Y6Se2S3 [No. 12] / r²SCAN+rVV10 / total magnetic moment: 0.00 μB per formula unit
YKSiS4 [No. 4] / r2SCAN / total spin moment: 0.00 μB/formula unit